DFT results

According to r²SCAN+U+rVV10, cubic K2CaVCl6 in Fm-3m, #225 has an electron density of states mass of 4.0 m_e, an effective density of conduction states at 300 K of 2e+20 per cm³, a distance to the next conduction band of its spin of 0.01 eV, a hole mass of 4.7 m_e, a hole density of states mass of 5.2 m_e and an effective density of valence states at 300 K of 3e+20 per cm³.
At the r²SCAN+U level, Y2NiGeO6 in P21/c shows an electron density of states mass of 3.1 m_e, an effective density of conduction states at 300 K of 1.4e+20 per cm³, a distance to the next conduction band of its spin of 0.12 eV, a hole mass of 3.0 m_e, a hole density of states mass of 4.3 m_e and an effective density of valence states at 300 K of 2.2e+20 per cm³.
At the r²SCAN+rVV10 level, rhombohedral AcMgGeBr in R-3m, #166 shows an electron density of states mass of 1.3 m_e, an effective density of conduction states at 300 K of 3.8e+19 per cm³, a distance to the next conduction band of 0.15 eV, a hole mass of 2.5 m_e, a hole density of states mass of 4.5 m_e and an effective density of valence states at 300 K of 2.4e+20 per cm³.
At the r²SCAN level, hexagonal Sc2O2S (scandium oxysulfide) in P6_3/mmc, #194 shows an electron density of states mass of 1.3 m_e, an effective density of conduction states at 300 K of 3.8e+19 per cm³, a distance to the next conduction band of 0.23 eV, a hole mass of 1.0 m_e, a hole density of states mass of 2.4 m_e and an effective density of valence states at 300 K of 9.2e+19 per cm³.
According to r²SCAN+U, orthorhombic TlCoGaO4 in Imma, #74 has an electron density of states mass of 0.20 m_e, an effective density of conduction states at 300 K of 2.3e+18 per cm³, a distance to the next conduction band of its spin of 2.41 eV, a hole mass of 2.9 m_e, a hole density of states mass of 5.2 m_e and an effective density of valence states at 300 K of 3e+20 per cm³.
At the r²SCAN+U level, tetragonal SnGeVO6 in P4_2nm, #102 shows an electron density of states mass of 6.1 m_e, an effective density of conduction states at 300 K of 3.7e+20 per cm³, a distance to the next conduction band of its spin of 0.26 eV, a hole mass of 6.7 m_e, a hole density of states mass of 13 m_e and an effective density of valence states at 300 K of 1.2e+21 per cm³.
At the r²SCAN+rVV10 level, trigonal HgGeSe in P3m1, #156 shows an electron density of states mass of 0.69 m_e, an effective density of conduction states at 300 K of 1.4e+19 per cm³, a distance to the next conduction band of 1.55 eV, a hole mass of 0.29 m_e, a hole density of states mass of 1.3 m_e and an effective density of valence states at 300 K of 3.8e+19 per cm³.
According to r²SCAN, γ-erbium disilicate has an electron density of states mass of 0.49 m_e, an effective density of conduction states at 300 K of 8.6e+18 per cm³, a distance to the next conduction band of 1.03 eV, a hole mass of 3.0 m_e, a hole density of states mass of 3.2 m_e and an effective density of valence states at 300 K of 1.5e+20 per cm³.
According to r²SCAN+rVV10, K2Se2S in Cmc21 has an electron density of states mass of 0.85 m_e, an effective density of conduction states at 300 K of 1.9e+19 per cm³, a distance to the next conduction band of 1.28 eV, a hole mass of 2.7 m_e, a hole density of states mass of 4.9 m_e and an effective density of valence states at 300 K of 2.7e+20 per cm³.
At the r²SCAN+rVV10 level, P3N3Br3F3 in Cmc21 shows an electron density of states mass of 1.1 m_e, an effective density of conduction states at 300 K of 2.8e+19 per cm³, a distance to the next conduction band of 0.10 eV, a hole mass of 7.2 m_e, a hole density of states mass of 6.6 m_e and an effective density of valence states at 300 K of 4.2e+20 per cm³.
According to r²SCAN+U, monoclinic BaMnGaF7 in C2/c, #15 has an electron density of states mass of 0.40 m_e, an effective density of conduction states at 300 K of 6.4e+18 per cm³, a distance to the next conduction band of its spin of 0.55 eV, a distance to the conduction bottom of the other spin of 0.03 eV, a hole density of states mass of 15 m_e and an effective density of valence states at 300 K of 1.4e+21 per cm³.
At the r²SCAN level, Am4Zr3TiO14 in R-3m shows an electron density of states mass of 5.1 m_e, an effective density of conduction states at 300 K of 2.9e+20 per cm³, a distance to the next conduction band of its spin of 0.02 eV, a distance to the conduction bottom of the other spin of 1.05 eV, a hole mass of 5.4 m_e and a hole density of states mass of 7.6 m_e.
According to r²SCAN+U, monoclinic NiP2O7 in P2_1, #4 has an electron density of states mass of 1.8 m_e, an effective density of conduction states at 300 K of 6e+19 per cm³, a distance to the next conduction band of 0.28 eV, a hole mass of 8.4 m_e, a hole density of states mass of 15 m_e and an effective density of valence states at 300 K of 1.5e+21 per cm³.
At the r²SCAN level, monoclinic AlH2P3O10 in P2_1/c, #14 shows an electron density of states mass of 0.53 m_e, an effective density of conduction states at 300 K of 9.6e+18 per cm³, a distance to the next conduction band of 1.21 eV, a hole mass of 22 m_e, a hole density of states mass of 19 m_e and an effective density of valence states at 300 K of 2e+21 per cm³.
At the r²SCAN level, orthorhombic CaBi2O4 in Imma, #74 shows an electron density of states mass of 1.2 m_e, an effective density of conduction states at 300 K of 3.2e+19 per cm³, a distance to the next conduction band of 0.43 eV, a hole mass of 1.9 m_e, a hole density of states mass of 3.2 m_e and an effective density of valence states at 300 K of 1.4e+20 per cm³.
According to r²SCAN, monoclinic ordered Mg0.25Zn0.75S in Pm, #6 has an electron density of states mass of 0.22 m_e, an effective density of conduction states at 300 K of 2.6e+18 per cm³, a distance to the next conduction band of 0.83 eV, a hole mass of 1.3 m_e, a hole density of states mass of 1.7 m_e and an effective density of valence states at 300 K of 5.8e+19 per cm³.
At the r²SCAN+rVV10 level, monoclinic K2TbDyTe4 in P2/m, #10 shows an electron density of states mass of 1.2 m_e, an effective density of conduction states at 300 K of 3.5e+19 per cm³, a distance to the next conduction band of 0.00 eV, a hole mass of 0.51 m_e, a hole density of states mass of 0.99 m_e and an effective density of valence states at 300 K of 2.5e+19 per cm³.
According to r²SCAN, rhombohedral ordered MgTe0.5Se0.5 in R-3m, #166 has an electron density of states mass of 0.58 m_e, an effective density of conduction states at 300 K of 1.1e+19 per cm³, a distance to the next conduction band of 2.26 eV, a hole mass of 0.64 m_e, a hole density of states mass of 1.8 m_e and an effective density of valence states at 300 K of 6.2e+19 per cm³.
According to r²SCAN+U, orthorhombic InTiF5 in Immm, #71 has an electron density of states mass of 12 m_e, an effective density of conduction states at 300 K of 1e+21 per cm³, a distance to the next conduction band of 0.12 eV, a hole mass of 1.1 m_e, a hole density of states mass of 1.8 m_e and an effective density of valence states at 300 K of 6.1e+19 per cm³.
At the r²SCAN level, cubic KBa4B3N6 in Im-3m, #229 shows an electron density of states mass of 0.42 m_e, an effective density of conduction states at 300 K of 6.9e+18 per cm³, a distance to the next conduction band of 0.07 eV, a hole mass of 1.2 m_e, a hole density of states mass of 3.3 m_e and an effective density of valence states at 300 K of 1.5e+20 per cm³.
At the r²SCAN+rVV10 level, monoclinic Ag2SnTe2 in Pm, #6 shows an electron density of states mass of 0.79 m_e, an effective density of conduction states at 300 K of 1.8e+19 per cm³, a distance to the next conduction band of 1.29 eV, a hole mass of 0.34 m_e, a hole density of states mass of 1.4 m_e and an effective density of valence states at 300 K of 4.1e+19 per cm³.
According to r²SCAN+rVV10, monoclinic C4HClN2S2 in P2_1/c, #14 has an electron density of states mass of 3.1 m_e, an effective density of conduction states at 300 K of 1.3e+20 per cm³, a distance to the next conduction band of 0.00 eV, a hole mass of 3.8 m_e, a hole density of states mass of 4.9 m_e and an effective density of valence states at 300 K of 2.7e+20 per cm³.
According to r²SCAN, tetragonal RbKCl2F8 in I-4, #82 has an electron density of states mass of 19 m_e, an effective density of conduction states at 300 K of 2e+21 per cm³, a distance to the next conduction band of 0.01 eV, a hole mass of 6.4 m_e, a hole density of states mass of 6.3 m_e and an effective density of valence states at 300 K of 4e+20 per cm³.
At the r²SCAN+rVV10 level, Y4Te2SeS4 in C2/m shows an electron density of states mass of 1.3 m_e, an effective density of conduction states at 300 K of 3.8e+19 per cm³, a distance to the next conduction band of 0.54 eV, a hole mass of 0.84 m_e, a hole density of states mass of 1.4 m_e and an effective density of valence states at 300 K of 4.1e+19 per cm³.
At the r²SCAN level, trigonal SrHgZnF6 in P-31c, #163 shows an electron density of states mass of 0.67 m_e, an effective density of conduction states at 300 K of 1.4e+19 per cm³, a distance to the next conduction band of 0.66 eV, a hole mass of 7.4 m_e, a hole density of states mass of 10 m_e and an effective density of valence states at 300 K of 8.5e+20 per cm³.
At the r²SCAN+rVV10 level, PbSe in P63/mmc shows an electron density of states mass of 0.30 m_e, an effective density of conduction states at 300 K of 4.2e+18 per cm³, a distance to the next conduction band of 1.57 eV, a hole mass of 0.20 m_e, a hole density of states mass of 0.19 m_e and an effective density of valence states at 300 K of 2e+18 per cm³. In the lab, PbSe (halite, Fm-3m) shows a hole mass of 0.34 m_e.
At the r²SCAN+rVV10 level, monoclinic C6H3N3O9 in P2_1, #4 shows an electron density of states mass of 6.8 m_e, an effective density of conduction states at 300 K of 4.5e+20 per cm³, a distance to the next conduction band of 0.03 eV, a hole mass of 2.9 m_e, a hole density of states mass of 4.5 m_e and an effective density of valence states at 300 K of 2.4e+20 per cm³.
According to r²SCAN+rVV10, triclinic KSbH2Br8 in P-1, #2 has an electron density of states mass of 1.1 m_e, an effective density of conduction states at 300 K of 2.8e+19 per cm³, a distance to the next conduction band of 3.80 eV, a hole mass of 3.9 m_e, a hole density of states mass of 6.2 m_e and an effective density of valence states at 300 K of 3.9e+20 per cm³.
At the r²SCAN+rVV10 level, trigonal BaGaAs in P3m1, #156 shows an electron density of states mass of 0.36 m_e, an effective density of conduction states at 300 K of 5.5e+18 per cm³, a distance to the next conduction band of 2.02 eV, a hole mass of 0.34 m_e, a hole density of states mass of 1.7 m_e and an effective density of valence states at 300 K of 5.5e+19 per cm³.
At the r²SCAN level, NdPaO4 in R-3m shows an electron density of states mass of 6.3 m_e, an effective density of conduction states at 300 K of 3.9e+20 per cm³, a distance to the next conduction band of 0.03 eV, a hole mass of 1.9 m_e, a hole density of states mass of 6.2 m_e and an effective density of valence states at 300 K of 3.9e+20 per cm³.
According to r²SCAN+rVV10, orthorhombic KAuPaTe3 in Cmcm, #63 has an electron density of states mass of 9.0 m_e, an effective density of conduction states at 300 K of 6.8e+20 per cm³, a distance to the next conduction band of its spin of 0.00 eV, a hole density of states mass of 24 m_e, an effective density of valence states at 300 K of 2.9e+21 per cm³ and a distance to the next valence band of its spin of 0.00 eV.
According to r²SCAN, triclinic La3NiGeS7 in P1, #1 has an electron density of states mass of 6.6 m_e, an effective density of conduction states at 300 K of 4.3e+20 per cm³, a distance to the next conduction band of its spin of 0.34 eV, a hole mass of 27 m_e, a hole density of states mass of 9.5 m_e and an effective density of valence states at 300 K of 7.4e+20 per cm³.